Within spin-polarised G₀W₀@HSE06, MnB$_2$O$_4$ (No. 15) (start: HSE06) is found to have a margin from the conduction edge up to the lowest empty d level by G0W0 from HSE06 of 0.37 eV.